Calculated properties

Crystal	Space group	Method	Remark	Result
tetragonal V<sub>5</sub>WRu<sub>4</sub>	P4/mmm	SevenNet-l3i5 (machine-learned potential)	-	unit cell volume 138.8 Å³; number of atoms in the cell 10; volume per atom 13.88 Å³
Bi2SiS5	P-1	r2SCAN+rVV10	-	cell volume V (16 atoms) 434.2 Å³; volume per atom 27.14 Å³
La4O4TeS	Cmmm	GGA-PBEsol	-	unit cell volume (Z = 2) 409.3 Å³; volume per atom 20.47 Å³
NbMnFe4	P63mc	GGA-PBEsol	-	volume of the conventional unit cell 142.5 Å³; number of formula units Z 2; volume per atom 11.87 Å³
monoclinic yttrium niobate	P2/c	SevenNet-l3i5 (machine-learned potential)	-	cell volume V 152.1 Å³; number of formula units Z 2; volume per atom 12.67 Å³
tetragonal Ca<sub>2</sub>PtSn	P4/mmm	r2SCAN+SOC	-	unit-cell volume 97.52 Å³; number of formula units Z 1
tetragonal Hf<sub>4</sub>MoPd<sub>3</sub>	P4/mmm	r²SCAN	-	unit cell volume 145.0 Å³; number of atoms in the cell 8
Nb5Si3	P63/mcm	GGA-PBEsol	-	unit cell volume 254.7 Å³; number of formula units Z 2; volume per atom 15.92 Å³
hexagonal Sn<sub>3</sub>Ge<sub>3</sub>N<sub>8</sub>	P-6	PET-MAD-S 1.6 (machine-learned potential)	-	volume of the unit cell 200.8 Å³; number of formula units Z 1; volume per atom 14.34 Å³
tetragonal Na<sub>5</sub>WSbSe<sub>2</sub>S<sub>6</sub>	I-4	r²SCAN	-	volume of the unit cell (60 atoms) 1568 Å³
PbHg3STe3	R3m	DFT-LDA	-	cell volume (hexagonal axes, 24 atoms) 805.3 Å³
ZnV2O6	Pbcn	r²SCAN	-	cell volume (Z = 4) 361.1 Å³; volume per atom 10.03 Å³
trigonal BaMg<sub>2</sub>PbH<sub>2</sub>	P-3m1	r²SCAN	-	unit-cell volume 142.6 Å³; number of formula units Z 1
ε-zirconium dihydride	I4/mmm	MACE-MPA-0 (machine-learned potential)	doubtful: it relaxed to a cell whose proportions differ from the given one's by over 8%	cell volume V (Z = 2) 55.84 Å³
rhombohedral AgCrTe<sub>2</sub>	R3m	GGA-PBE	-	volume of the conventional unit cell (hexagonal axes, Z = 3) 317.9 Å³
hexagonal titanium diboride	-	MACE-MPA-0 (a learned potential that was trained on PBE), at its own relaxed structure and not DFT's	-	unit-cell volume (3 atoms) 25.65 Å³; volume per atom 8.550 Å³
La6Ce3N10	C2/m	r²SCAN	-	cell volume V 705.3 Å³; number of formula units Z 2
Ti2Si	I4/mcm	PET-OMat-S (machine-learned potential)	-	unit cell volume (12 atoms) 187.4 Å³; volume per atom 15.61 Å³
tetragonal TiTa<sub>2</sub>	I4/mmm	GGA-PBEsol	-	conventional cell volume (6 atoms) 103.5 Å³
rhombohedral Rb<sub>3</sub>TeO<sub>3</sub>F<sub>3</sub>	R3	SevenNet-l3i5 (machine-learned potential)	-	unit cell volume (hexagonal axes) 600.7 Å³; number of atoms in the cell 30; volume per atom 20.02 Å³
hexagonal Ba<sub>2</sub>AgAuSb<sub>2</sub>	P-6m2	PET-OMat-S (machine-learned potential)	-	unit cell volume 193.8 Å³; number of atoms in the cell 6
trigonal PbGeBr<sub>6</sub>	P312	rev-vdW-DF2	-	unit-cell volume (8 atoms) 276.2 Å³
monoclinic Y<sub>4</sub>CNS<sub>2</sub>	P2/m	GGA-PBEsol	-	volume of the conventional unit cell (Z = 1) 141.8 Å³
tetragonal LaPtAl<sub>3</sub>	I4mm	vdW-DF3-opt1	-	unit cell volume 203.1 Å³; number of atoms in the cell 10